DFT results

formula & symmetry & functional & result \\
\hline
SnAlV₆ & Pm-3, #200 & r2SCAN & colour parameter L* 80; CIE 1976 a* coordinate -3; color parameter b* 2; CIELAB chroma 3 \\
AlPS4 & P-42c & HSE06 & computed lowest direct bandgap 4.12 eV \\